With HSE06 with spin–orbit coupling, we obtain for In$_2$CuPS$_2$ (No. 119) an intrinsic σ/τ at 600 K of 0.00035 ×10¹⁸ per Ω m s and an intrinsic σ/τ at 900 K of 0.016 ×10¹⁸ per Ω m s. With r²SCAN with spin–orbit coupling, we obtain for 3R-WSe$_2$ (remark: The undoped crystal's own electrons and holes change the coefficient by 10 μV/K or more up to 10¹⁸ per cm³ at 900 K, and the second set's often at heavier doping and lower temperature too. Those values hang on the gap, and on giving electrons and holes the same relaxation time. r2SCAN usually makes a gap too narrow. HSE06 gives these bands a gap of 1.36 eV) a conductivity-to-relaxation-time ratio (undoped, a direction, 600 K) of 0.00032 ×10¹⁸ per Ω m s, a conductivity-to-relaxation-time ratio (undoped, a direction, 900 K) of 0.019 ×10¹⁸ per Ω m s, a conductivity-to-relaxation-time ratio (undoped, c direction, 600 K) of 0.00027 ×10¹⁸ per Ω m s and a conductivity-to-relaxation-time ratio (undoped, c direction, 900 K) of 0.014 ×10¹⁸ per Ω m s. With r²SCAN with spin–orbit coupling, we obtain for Pt$_2$HfMgSb$_2$ (No. 122) (remark: The undoped crystal's own electrons and holes change the coefficient by 10 μV/K or more up to 10¹⁹ per cm³ at 300 K, up to 10¹⁹ at 600 K and up to 10²⁰ at 900 K, and the second set's often at heavier doping and lower temperature too. Those values hang on the gap, and on giving electrons and holes the same relaxation time. HSE06 gives these bands a gap of 0.07 eV) a conductivity-to-relaxation-time ratio (undoped, a direction, 300 K) of 0.22 ×10¹⁸ per Ω m s, a conductivity-to-relaxation-time ratio (undoped, a direction, 600 K) of 0.92 ×10¹⁸ per Ω m s, a conductivity-to-relaxation-time ratio (undoped, a direction, 900 K) of 2.1 ×10¹⁸ per Ω m s, a conductivity-to-relaxation-time ratio (undoped, c direction, 300 K) of 0.55 ×10¹⁸ per Ω m s, a conductivity-to-relaxation-time ratio (undoped, c direction, 600 K) of 1.6 ×10¹⁸ per Ω m s and a conductivity-to-relaxation-time ratio (undoped, c direction, 900 K) of 2.9 ×10¹⁸ per Ω m s. Calculations on Hf2TlC (P63/mmc) with HSE06 with spin–orbit coupling yield a conductivity-to-relaxation-time ratio (undoped, a direction, 300 K) of 500 ×10¹⁸ per Ω m s, a conductivity-to-relaxation-time ratio (undoped, a direction, 600 K) of 510 ×10¹⁸ per Ω m s, a conductivity-to-relaxation-time ratio (undoped, a direction, 900 K) of 510 ×10¹⁸ per Ω m s, a conductivity-to-relaxation-time ratio (undoped, c direction, 300 K) of 76 ×10¹⁸ per Ω m s, a conductivity-to-relaxation-time ratio (undoped, c direction, 600 K) of 77 ×10¹⁸ per Ω m s and a conductivity-to-relaxation-time ratio (undoped, c direction, 900 K) of 79 ×10¹⁸ per Ω m s. With r²SCAN with spin–orbit coupling, we obtain for Pd$_2$KO$_3$ (No. 166) (remark: The undoped crystal's own electrons and holes change the coefficient by 10 μV/K or more up to 10¹⁹ per cm³ at 600 K and up to 10²⁰ at 900 K, and the second set's often at heavier doping and lower temperature too. Those values hang on the gap, and on giving electrons and holes the same relaxation time. r2SCAN usually makes a gap too narrow. HSE06 gives these bands a gap of 1.71 eV) an intrinsic σ/τ at 300 K of 0.00030 ×10¹⁸ per Ω m s, an intrinsic σ/τ at 600 K of 0.094 ×10¹⁸ per Ω m s and an intrinsic σ/τ at 900 K of 0.71 ×10¹⁸ per Ω m s. With r²SCAN with spin–orbit coupling, we obtain for CdZnTe2 (Cm) an intrinsic σ/τ at 600 K of 2.7e-05 ×10¹⁸ per Ω m s and an intrinsic σ/τ at 900 K of 0.0025 ×10¹⁸ per Ω m s. With HSE06 with spin–orbit coupling, we obtain for Bi$_2$Sr$_5$O$_2$ (No. 123) a conductivity-to-relaxation-time ratio (undoped, a direction, 300 K) of 3.9e-06 ×10¹⁸ per Ω m s, a conductivity-to-relaxation-time ratio (undoped, a direction, 600 K) of 0.0047 ×10¹⁸ per Ω m s, a conductivity-to-relaxation-time ratio (undoped, a direction, 900 K) of 0.065 ×10¹⁸ per Ω m s, a conductivity-to-relaxation-time ratio (undoped, c direction, 300 K) of 5.7e-06 ×10¹⁸ per Ω m s, a conductivity-to-relaxation-time ratio (undoped, c direction, 600 K) of 0.0082 ×10¹⁸ per Ω m s and a conductivity-to-relaxation-time ratio (undoped, c direction, 900 K) of 0.12 ×10¹⁸ per Ω m s. Calculations on black phosphorus (P) with r²SCAN with spin–orbit coupling (remark: The undoped crystal's own electrons and holes change the coefficient by 10 μV/K or more up to 10¹⁹ per cm³ at 300 K, up to 10¹⁹ at 600 K and up to 10²⁰ at 900 K, and the second set's often at heavier doping and lower temperature too. Those values, of which some even have their sign reversed, hang on the gap, and on giving electrons and holes the same relaxation time. r2SCAN can close a real gap. HSE06 gives these bands a gap of 0.41 eV) yield a conductivity-to-relaxation-time ratio (undoped, c direction, 300 K) of 2.3 ×10¹⁸ per Ω m s, a conductivity-to-relaxation-time ratio (undoped, c direction, 600 K) of 5.0 ×10¹⁸ per Ω m s and a conductivity-to-relaxation-time ratio (undoped, c direction, 900 K) of 8.7 ×10¹⁸ per Ω m s. Calculations on Zn$_2$Ca$_2$P$_3$ (No. 12) with HSE06 with spin–orbit coupling yield an intrinsic conductivity normalised by the scattering time τ along the axis of highest σ at 600 K of 0.0017 ×10¹⁸ per Ω m s, an intrinsic conductivity normalised by the scattering time τ along the axis of highest σ at 900 K of 0.062 ×10¹⁸ per Ω m s, an undoped electrical conductivity normalised by relaxation time τ (second principal axis, 600 K) of 0.00045 ×10¹⁸ per Ω m s, an undoped electrical conductivity normalised by relaxation time τ (second principal axis, 900 K) of 0.017 ×10¹⁸ per Ω m s, a relaxation-time-normalized conductivity at 600 K (undoped, third-highest principal value) of 0.00016 ×10¹⁸ per Ω m s and a relaxation-time-normalized conductivity at 900 K (undoped, third-highest principal value) of 0.0054 ×10¹⁸ per Ω m s. With r²SCAN with spin–orbit coupling, we obtain for HfBa$_2$Te$_2$S$_2$ (No. 139) (remark: The undoped crystal's own electrons and holes change the coefficient by 10 μV/K or more up to 10¹⁸ per cm³ at 300 K, up to 10¹⁹ at 600 K and up to 10²⁰ at 900 K, and the second set's often at heavier doping and lower temperature too. Those values, of which some even have their sign reversed, hang on the gap, and on giving electrons and holes the same relaxation time. r2SCAN usually makes a gap too narrow. HSE06 gives these bands a gap of 0.56 eV) an intrinsic σ/τ at 300 K of 0.015 ×10¹⁸ per Ω m s, an intrinsic σ/τ at 600 K of 0.42 ×10¹⁸ per Ω m s and an intrinsic σ/τ at 900 K of 1.6 ×10¹⁸ per Ω m s. Calculations on CdCu$_2$GeSe$_2$S$_2$ (No. 42) with r²SCAN with spin–orbit coupling (remark: The undoped crystal's own electrons and holes change the coefficient by 10 μV/K or more up to 10¹⁸ per cm³ at 600 K and up to 10¹⁹ at 900 K, and the second set's often at heavier doping and lower temperature too. Those values, of which some even have their sign reversed, hang on the gap, and on giving electrons and holes the same relaxation time. r2SCAN usually makes a gap too narrow. HSE06 gives these bands a gap of 1.19 eV) yield an intrinsic σ/τ at 300 K of 0.00018 ×10¹⁸ per Ω m s, an intrinsic σ/τ at 600 K of 0.053 ×10¹⁸ per Ω m s and an intrinsic σ/τ at 900 K of 0.43 ×10¹⁸ per Ω m s. Calculations on GaSrGeH (No. 156) with r²SCAN with spin–orbit coupling (remark: The undoped crystal's own electrons and holes change the coefficient by 10 μV/K or more up to 10¹⁸ per cm³ at 900 K, and the second set's often at heavier doping and lower temperature too. Those values hang on the gap, and on giving electrons and holes the same relaxation time. r2SCAN usually makes a gap too narrow. HSE06 gives these bands a gap of 0.97 eV) yield a conductivity-to-relaxation-time ratio (undoped, a direction, 600 K) of 0.0049 ×10¹⁸ per Ω m s, a conductivity-to-relaxation-time ratio (undoped, a direction, 900 K) of 0.12 ×10¹⁸ per Ω m s, a conductivity-to-relaxation-time ratio (undoped, c direction, 600 K) of 0.0013 ×10¹⁸ per Ω m s and a conductivity-to-relaxation-time ratio (undoped, c direction, 900 K) of 0.032 ×10¹⁸ per Ω m s. Calculations on InSb$_2$S$_4$Cl (No. 12) with r²SCAN with spin–orbit coupling yield an intrinsic σ/τ at 900 K of 0.00024 ×10¹⁸ per Ω m s. Calculations on IrNdSi$_3$ (No. 107) with HSE06 yield a conductivity-to-relaxation-time ratio (undoped, a direction, 300 K) of 400 ×10¹⁸ per Ω m s, a conductivity-to-relaxation-time ratio (undoped, a direction, 600 K) of 400 ×10¹⁸ per Ω m s, a conductivity-to-relaxation-time ratio (undoped, a direction, 900 K) of 400 ×10¹⁸ per Ω m s, a conductivity-to-relaxation-time ratio (undoped, c direction, 300 K) of 360 ×10¹⁸ per Ω m s, a conductivity-to-relaxation-time ratio (undoped, c direction, 600 K) of 360 ×10¹⁸ per Ω m s and a conductivity-to-relaxation-time ratio (undoped, c direction, 900 K) of 360 ×10¹⁸ per Ω m s. Calculations on half-Heusler PtHoSb with HSE06 yield an intrinsic σ/τ at 600 K of 0.0043 ×10¹⁸ per Ω m s and an intrinsic σ/τ at 900 K of 0.11 ×10¹⁸ per Ω m s. With r²SCAN with spin–orbit coupling, we obtain for Bi$_2$Ge$_2$Se$_5$ (No. 164) (remark: The undoped crystal's own electrons and holes change the coefficient by 10 μV/K or more up to 10¹⁹ per cm³ at 600 K and up to 10²⁰ at 900 K, and the second set's often at heavier doping and lower temperature too. Those values hang on the gap, and on giving electrons and holes the same relaxation time. r2SCAN usually makes a gap too narrow. HSE06 gives these bands a gap of 0.39 eV) an intrinsic σ/τ at 300 K of 0.0094 ×10¹⁸ per Ω m s, an intrinsic σ/τ at 600 K of 0.36 ×10¹⁸ per Ω m s and an intrinsic σ/τ at 900 K of 1.6 ×10¹⁸ per Ω m s.